Sb₄O₅Br₂ [No. 14] was studied in r2SCAN, where its second-order elastic constant C44 equals 19.6 GPa, its second-order elastic constant C55 equals 19.0 GPa, its second-order elastic constant C66 equals 20.5 GPa, its second-order elastic constant C15 equals -2.6 GPa, its second-order elastic constant C25 equals 5.2 GPa and its second-order elastic constant C35 equals -22.2 GPa.

Within MS-PBEl, L12 Ni3Ge [Pm-3m] (-1.5% biaxial strain in the (111) plane) is found to have a mean atomic volume of 10.8 Å^3/atom.

CuNiIn3 [P3m1] (on the lattice of PdNiIn3) was studied in PBEsol+DMFT, where its largest local d moment surviving at long times in the paramagnet equals 0.032 μB, its largest instantaneous d-electron local moment equals 0.941 μB and its quasiparticle mass enhancement equals 1.100.

Within r2SCAN, the (0 0 1) face of Magnéli phase V₄O₇ (O-terminated, with VO beneath) is found to have an out-of-plane displacement of outer oxygen atoms (positive away from the slab centre) of -0.04 Å.